At the DFT-r2SCAN level, HfLi4O6Rh (C2, #5) shows an electron mass (at 11° from [101]) of 6.4 m_e, an electron mass (along b) of 8.8 m_e and an electron mass (at 11° from [10−1]) of 11 m_e.

According to Meep, on PBEsol, C2HfTa (R-3m, #166) (gap: HSE06) has a mask's difference in best focus between two pitches of 5.7 nm and a contrast of the mask's dense lines of 96.2 %.

According to r2SCAN with spin–orbit coupling, Bi2Pd4Sb2Zr3 (I-42m, #121) (remark: The undoped crystal's own electrons and holes change the coefficient by 10 μV/K or more up to 10¹⁸ per cm³ at 600 K and up to 10¹⁹ at 900 K, and the second set's often at heavier doping and lower temperature too. Those values, of which some even have their sign reversed, hang on the gap, and on giving electrons and holes the same relaxation time. HSE06 gives these bands a gap of 0.78 eV) has a undoped Seebeck coefficient with scattering by density of states (600 K) of -301 μV/K and a undoped Seebeck coefficient with scattering by density of states (900 K) of -212 μV/K.

According to DFT-PBEsol, Na2LiRhH6 (P-3m1) (+1.6% biaxial strain in the (0001) plane, other dimensions held) (remark: without LO-TO splitting) has a top optical phonon of 1891 cm⁻¹.